DFT results

Q: What does r2SCAN+rVV10 give for the AlP(110) [F4̄3m]/GeO₂(101̄0) [P3₁21] interface?
A: The ideal work of separation is 2.31 J/m2, the shortest nearest-neighbor distance across the interface is 1.69 Å and the dipole potential step across the interface is -1.30 eV.